First-principles data

Cs<sub>2</sub>InCrBr<sub>6</sub> (space group Fm-3m); DFT-r2SCAN (remark: not the ground state); unit cell volume (40 atoms): 1399 Å³
Rb<sub>7</sub>Na<sub>6</sub>Cu<sub>30</sub>Au<sub>14</sub> (space group P4/mmm); DFT-r2SCAN; unit cell volume: 1064 Å³; number of formula units Z: 1
RbGeH<sub>3</sub> (space group R3m); DFT-r2SCAN; unit cell volume (hexagonal axes): 273.9 Å³; number of formula units Z: 3; volume per atom: 18.26 Å³
KYO<sub>2</sub> (space group P6<sub>3</sub>/mmc); r²SCAN+rVV10; unit cell volume: 126.6 Å³; number of formula units Z: 2
RuAg6Pd2 (space group Immm); DFT-PBEsol; unit cell volume: 284.7 Å³; number of formula units Z: 2; volume per atom: 15.82 Å³
SiGe (space group Fm-3m); GFN1-xTB (tight binding); unit cell volume: 147.0 Å³; number of formula units Z: 4; volume per atom: 18.37 Å³
SnHg<sub>2</sub>ZnTe<sub>4</sub> (space group Pmm2); r²SCAN0; unit cell volume: 282.0 Å³; number of atoms in the cell: 8
Cu<sub>7</sub>In (space group Fm-3m); DFT-PBEsol; unit cell volume (Z = 4): 400.5 Å³
alpha-ZrSi (space group Pnma); DFT-PBEsol; unit cell volume: 138.2 Å³; number of atoms in the cell: 8
Nb<sub>25</sub>S<sub>48</sub> (space group Cm); DFT-r2SCAN; unit cell volume: 2926 Å³; number of formula units Z: 2; volume per atom: 20.04 Å³
B2 CaCd (space group Pm-3m); r²SCAN+rVV10; unit cell volume (2 atoms): 54.52 Å³
Ti2CdPb (space group Pmmm); PET-OMAD-S (machine-learned potential); unit cell volume: 75.81 Å³; number of formula units Z: 1; volume per atom: 18.95 Å³